crystal, space group, method, result
tetragonal MgNa₄Te₂Cl₂, No. 139, GGA-PBE, unit cell volume 473.2 Å³; number of atoms in the cell 18; volume per atom 26.29 Å³
hexagonal LaSb, No. 194, SCAN+rVV10, unit cell volume (4 atoms) 170.2 Å³
chalcopyrite Ga₂PAs, No. 122, PET-OMat-S (machine-learned potential), unit cell volume 356.2 Å³; number of formula units Z 4
rhombohedral ZnHgTe₂, No. 160, GGA-PBEsol, unit cell volume (hexagonal axes) 373.3 Å³; number of formula units Z 3
CsNbO3, P4mm, GGA-PBEsol, unit cell volume 88.23 Å³; number of formula units Z 1; volume per atom 17.65 Å³
half-Heusler FeNbSb, -, WC, unit cell volume (12 atoms) 205.3 Å³
tetragonal Al₃Zr₂, No. 83, GGA-PBEsol, unit cell volume 182.0 Å³; number of formula units Z 2
PtNi2Si6, I4/mmm, MACE-MPA-0 (machine-learned potential), unit cell volume 260.3 Å³; number of atoms in the cell 18
orthorhombic Ge₂Si, No. 31, Tersoff (force field), unit cell volume 260.5 Å³; number of formula units Z 4
rhombohedral FeCrO₃, No. 148, rigid-ion Morse (force field), "unit cell volume (hexagonal axes, Z = 6) 290.0 Å³"
tetragonal MoMg₂O₄, No. 91, r²SCAN+U, unit cell volume (Z = 4) 315.3 Å³
InGaSb2, P3m1, GGA-PBEsol, unit cell volume 126.3 Å³; number of formula units Z 1; volume per atom 31.58 Å³